According to r2SCAN+U+rVV10, LiTl₂VCl₅ (No. 36) has a formation energy of -1.5 eV/atom.

According to r2SCAN, BiO2 (C2/c) has an elastic constant (C11) of 193 GPa, an elastic constant (C12) of 56.4 GPa, an elastic constant (C13) of 54.9 GPa, an elastic constant (C22) of 152 GPa, an elastic constant (C23) of 59.0 GPa and an elastic constant (C33) of 114 GPa.

At the r2SCAN level, Y₂PtAu (No. 26) shows a unscreened plasma energy of free electrons of 3.45 eV, a least unscreened plasma energy over polarisations of 3.05 eV, a lowest plasmon of 12.40 eV, a plasmonic quality −ε1/ε2 at 633 nm of 0.33, a sunlight absorbed by an opaque piece of 43 % and a daylight through a 10 nm film of 40 %.

According to r2SCAN+rVV10, Ba2Te3 (I41/amd) has an absorption of a small sphere in water (400 to 700 nm) of 5.1 μm²/μm³ and an absorption of a small sphere in water (700 to 1350 nm) of 25 μm²/μm³.

At the r2SCAN+rVV10 with HSE06 band edges level, F on Se's site in W2MoSe6 (P-6m2) (site 2g at 0 0 0.08) (remark: further charges may be stable) shows a unpaired electrons (charge +1) of 0.00, a unpaired electrons (charge 0) of 1 and a unpaired electrons (charge -1) of 0.00.

At the GFN1-xTB (tight binding) level, Be₃HgSe₄ (No. 215) shows a volume of 19 Å³/atom.

According to r2SCAN, Na2Er2O(BO3)2 (P21/c) (at 300 K) has a cubic forces at classical thermal displacements percent of harmonic of 14, a four phonon percent of heat carrying phonons scattering of 15 and a tunnelling percent of conductivity of 32.

According to r2SCAN, Cd₅HgTe₆ (No. 146) has a lattice constant a of 8.024 Å and a lattice constant c of 22.80 Å.

At the r2SCAN+U level, Ce₂HCl₃ (No. 12) shows an energy above hull of 0.0 meV/atom and a density of 4.16 g/cm³.

At the r2SCAN level, BaRhIn (No. 14) shows a permittivity at 633 nm (ε1) of 0.94 and a permittivity at 633 nm (ε2) of 14.

At the r2SCAN+rVV10 with HSE06 band edges level, the cubic strontium fluoride (111)/hexagonal tungsten disulfide (0001) interface shows a valence offset (film less substrate) of -3.63 eV and a conduction offset (film less substrate) of 3.93 eV.

According to r2SCAN+rVV10, Pd₂Se₃ (No. 63) has a bulk modulus of 34 GPa.

At the r2SCAN level, YSc₂PuO₈ (No. 65) shows a sizes of spin moments (with spin-orbit coupling, Pu) of 1.06 μB.

At the HSE06 with spin–orbit coupling level, Cs₂In₃ (No. 139) shows a undoped Seebeck coefficient (300 K) of -250 μV/K, a undoped Seebeck coefficient (600 K) of -154 μV/K and a undoped Seebeck coefficient (900 K) of -121 μV/K.

According to r2SCAN with HSE06 band edges, C at the N position in GaAl₂N₃ (No. 9) (Wyck. 4a, frac. coords. 0.37 0.41 0.12, most defect-favoring growth limit) has a formation energy with Fermi level at valence band top (charge +2) of 2.74 eV, a formation energy with Fermi level at valence band top (charge 0) of 3.15 eV and a formation energy with Fermi level at valence band top (charge -1) of 4.91 eV.

At the r2SCAN+rVV10 level, Sr₂PdSb₂ (No. 12) shows an absorption of a small sphere in water (400 to 700 nm) of 15 μm²/μm³ and an absorption of a small sphere in water (700 to 1350 nm) of 4.4 μm²/μm³.

According to PET-MAD-S 1.6 (machine-learned potential), ordered Cd₀.₂Hg₀.₄Zn₀.₄Se (No. 160) (remark: without LO-TO splitting) has a highest zone-center phonon of 224 cm-1.

According to r2SCAN with HSE06 band edges, a Mg-site vacancy in MgP₄ (No. 14) (Δμ at the growth limit of lowest defect ΔHf) (remark: further charges may be stable) has a formation energy with Fermi level in mid gap of 2.08 eV.

According to r2SCAN, quasi-harmonic to first order, LiTb₄Ga₆Al₆ (No. 229) has a mean linear thermal expansion at 300 K by r2SCAN of 15.2 10⁻⁶/K, a mean linear thermal expansion from 300 to 1000 K by r2SCAN of 16.2 10⁻⁶/K, a mean Grüneisen parameter at 300 K by r2SCAN of 1.59 and a thermal pressure coefficient at 300 K by r2SCAN of 3.27 MPa/K.

At the r2SCAN+rVV10 level, a cubic magnesium oxide (100)/cubic platinum diarsenide (100) stack shows a work of separation of 0.44 J/m², a shortest distance across of 2.97 Å and an interface dipole of -0.36 eV.

At the r2SCAN with HSE06's shift level, amorphous silicon calcium oxynitride (Si₀.₈₄Ca₀.₁₆O₀.₃₇₉N₀.₉₇₄) (remark: a learned potential made the glass) shows a calculated Tauc gap of 4.705 eV and a refractive index at 633 nm of 1.896.

At the r2SCAN+rVV10 level, an orthorhombic tin monosulfide (100)/tetragonal magnesium silicon arsenide (100) stack shows a work of separation of 0.593 J/m², a shortest distance across of 2.14 Å and an interface dipole of -1.03 eV.

At the r2SCAN level, MnPd3Pt4 (I4/mmm) shows a largest atomic moment of 4.09 μB, a magnetisation of 0.58 T, a size of the spin polarisation at Fermi level of 3 % and a lead of parallel spins over the best other order of 21 meV per magnetic atom.

According to r2SCAN, Y₂CuZn₂ (No. 71) has a reflectance (450 nm) of 50 %, a reflectance (550 nm) of 65 %, a reflectance (633 nm) of 64 % and a reflectance (650 nm) of 65 %.

At the r2SCAN level, Cu2SnSiP4 (I-4) shows a resistivity at 300 K of 32 μΩ cm.

At the r2SCAN level, Hf6InBi (Pm-3) shows an elastic constant (C11) of 221 GPa, an elastic constant (C12) of 55.5 GPa and an elastic constant (C44) of 15.8 GPa.

At the HSE06 level, a Se-on-Sb antisite defect in tetradymite-type Sb₂Te₂Se shows a transition level above valence band (0/-1) of 0.00 eV and a transition level below conduction band (0/-1) of 0.35 eV.

At the HSE06 level, BaTb₂S₄(1 0 0) (No. 62) (outermost layer Ba, subsurface S, from the bulk band edges) (remark: 4f levels left out) shows a surface electron affinity of 2.3 eV.

According to r2SCAN, Fe2WCSn (P4/mmm) has a density of states within about 0.2 eV of the Fermi level of 0.550 states/eV per atom, a spin polarisation near the Fermi level of -70.19 %, a shear modulus (Hill average) of 100.7 GPa, a Young's modulus (Hill average) of 257.6 GPa, an elastic constant C11 of 331.0 GPa and an elastic constant C12 of 135.2 GPa.

According to r2SCAN+rVV10, BaIn₂Te₄ (No. 97) has an electron effective mass of 0.26 m_e.

At the r2SCAN level, YCo3Ni2 (P6/mmm) shows a volume of 14 Å³/atom.

According to r2SCAN with HSE06 band edges, Mg at the Sc position in Sr₂Sc₂(B₂O₅)(BO₃)₂ (No. 2) (remark: further charges may be stable) has a unpaired electrons (charge 0) of 1 and a unpaired electrons (charge -1) of 0.00.